Simulation summary

Q: What does SevenNet-0+D3(BJ) (machine-learned potential) give for NaHSeO4 in P2_1/c?
A: The volume of the unit cell is 365.1 Å³ and the number of atoms in the cell is 28.

Task: estimate the HSE06 hybrid DFT result for Ba2AuBi in Fm-3m.
Answer: volume of the unit cell (Z = 4) 585.2 Å³

Q: What does GGA-PBEsol give for MoFe2GaN in P4/mmm?
A: The volume of the unit cell is 57.44 Å³ and the number of atoms in the cell is 5.

Task: estimate the r²SCAN+rVV10 result for graphite (C) in P63/mmc.
Answer: volume of the unit cell (4 atoms) 34.89 Å³

Q: What does PET-MAD-S 1.6 (machine-learned potential) give for vacancy-ordered double perovskite Cs2HfBr6 in Fm-3m?
A: The volume of the unit cell is 1301 Å³, the number of formula units Z is 4 and the volume per atom is 36.15 Å³.

Q: What does GGA-PBEsol give for AgFeSnSe4 in Imma?
A: The volume of the unit cell is 615.5 Å³ and the number of formula units Z is 4.

Q: What does GGA-PBEsol give for CdYPd in P-62m?
A: The volume of the unit cell is 188.7 Å³ and the number of atoms in the cell is 9.

Q: What does PET-OMAD-S (machine-learned potential) give for In3AlN2As2 in C2?
A: The volume of the unit cell is 309.6 Å³, the number of atoms in the cell is 16 and the volume per atom is 19.35 Å³.

Q: What does MS-PBEl give for YScAu2Pb2 in P3m1?
A: The volume of the unit cell (6 atoms) is 142.0 Å³.

Task: estimate the rVV10 result for ZrTaNbMoS8 in Pmm2.
Answer: volume of the unit cell 245.1 Å³ and number of formula units Z 1

Task: estimate the GGA-PBEsol result for NiS2 in Pnnm.
Answer: volume of the unit cell 86.38 Å³, number of atoms in the cell 6 and volume per atom 14.40 Å³

Q: What does PET-OMat-S (machine-learned potential) give for Sr3MnO in Pm-3m?
A: The volume of the unit cell (5 atoms) is 147.3 Å³.

Task: estimate the WC result for Fe2InSi in P4/mmm.
Answer: volume of the unit cell 51.13 Å³ and number of atoms in the cell 4

Task: estimate the MACE-MPA-0 (machine-learned potential) result for Sr3Hf2ZrO9 in P4/mmm.
Answer: volume of the unit cell 215.9 Å³ and number of formula units Z 1

Q: What does r2SCAN meta-GGA give for EuNiSi2 in Cmcm?
A: The volume of the unit cell (16 atoms) is 274.7 Å³.

Q: What does HSE06 hybrid DFT give for GaAl2PSb2 in Imm2?
A: The volume of the unit cell (12 atoms) is 312.1 Å³ and the volume per atom is 26.01 Å³.

Q: What does r2SCAN meta-GGA give for Ti5Ta5Ge6 in Amm2?
A: The volume of the unit cell is 513.9 Å³ and the number of atoms in the cell is 32.

Q: What does r²SCAN+rVV10 give for NbSb2 in C2/m?
A: The volume of the unit cell (12 atoms) is 271.7 Å³.

Task: estimate the HSE06 hybrid DFT result for NaCuS in P4/nmm.
Answer: volume of the unit cell 101.7 Å³ and number of formula units Z 2

Q: What does r2SCAN meta-GGA give for HfTiIr2As2 in Pm?
A: The volume of the unit cell is 432.2 Å³ and the number of formula units Z is 4.

Task: estimate the r²SCAN+rVV10 result for RhSbF8 in C2/m.
Answer: volume of the unit cell 599.6 Å³, number of formula units Z 4 and volume per atom 14.99 Å³

Q: What does r²SCAN+rVV10 give for NaSbSe2 in P4_122?
A: The volume of the unit cell is 420.5 Å³, the number of atoms in the cell is 16 and the volume per atom is 26.28 Å³.

Q: What does r2SCAN meta-GGA give for HfZn2Ge in P4/mmm?
A: The volume of the unit cell (Z = 1) is 64.24 Å³ and the volume per atom is 16.06 Å³.

Task: estimate the GGA-PBEsol result for ZrMoSi2 in Pmm2.
Answer: volume of the unit cell (4 atoms) 64.46 Å³ and volume per atom 16.12 Å³

Task: estimate the GGA-PBE result for Pd4SiGe3 in Pm.
Answer: volume of the unit cell 131.5 Å³ and number of atoms in the cell 8

Task: estimate the GGA-PBEsol result for TaNb2MoP4 in P3m1.
Answer: volume of the unit cell (8 atoms) 121.4 Å³

Task: estimate the MACE-MPA-0+D3(BJ) (machine-learned potential) result for RbLi2Sb in R-3m.
Answer: volume of the unit cell (hexagonal axes, Z = 3) 341.7 Å³

Task: estimate the r2SCAN meta-GGA result for BaBi2O4 in Cmcm.
Answer: volume of the unit cell 487.0 Å³ and number of atoms in the cell 28

Task: estimate the PET-OMat-S (machine-learned potential) result for Cu9Al2In in Immm.
Answer: volume of the unit cell (Z = 2) 312.4 Å³ and volume per atom 13.01 Å³

Q: What does GGA-PBE give for CsTlClF2 in Imm2?
A: The volume of the unit cell is 551.8 Å³ and the number of formula units Z is 4.

Q: What does r2SCAN meta-GGA give for V3Fe5Zn2 in P4mm?
A: The volume of the unit cell is 128.6 Å³, the number of atoms in the cell is 10 and the volume per atom is 12.86 Å³.

Task: estimate the r2SCAN meta-GGA result for HfIr in Pnma.
Answer: volume of the unit cell 143.4 Å³ and number of atoms in the cell 8